Simulation summary

* TiVMnCo (P4mm, tetragonal): PET-OMat-S (machine-learned potential) cell volume V (Z = 1) 49.96 Å³, volume per atom 12.49 Å³